DFT results

* Pt2In3 (C2/m): r2SCAN cell volume 201.2 Å³, number of formula units Z 2, volume per atom 20.12 Å³
* La4IrZn3 (P4/mmm): HSE06 volume of the conventional unit cell 205.9 Å³, number of formula units Z 1
* YAg2Al (Fm-3m): r2SCAN volume of the unit cell (Z = 4) 314.4 Å³, volume per atom 19.65 Å³
* VFe2Pt6 (Fmmm): r2SCAN volume of the unit cell (36 atoms) 519.8 Å³, volume per atom 14.44 Å³
* AlGaO3 (R32): PBEsol cell volume (hexagonal axes, Z = 6) 274.8 Å³, volume per atom 9.160 Å³
* Bi2Cu7S7 (P3m1): r2SCAN unit-cell volume 297.6 Å³, number of atoms in the cell 16
* NiSi2 (Fm-3m): LDA conventional cell volume 153.8 Å³, number of atoms in the cell 12, volume per atom 12.82 Å³
* YTe3 (Cmcm): vdW-DF2 volume of the unit cell (16 atoms) 545.4 Å³
* rutile-type ZrO2 (P42/mnm): rigid-ion Morse (force field) cell volume 76.76 Å³, number of formula units Z 2, volume per atom 12.79 Å³
* SnPtSe4 (C2/m): r2SCAN+rVV10 cell volume (12 atoms) 286.1 Å³, volume per atom 23.84 Å³
* Hf2Te3Se3 (Pm): rev-vdW-DF2 cell volume V 215.3 Å³, number of formula units Z 1
* HfTaB2 (P4/mmm): PBEsol cell volume V 50.69 Å³, number of formula units Z 1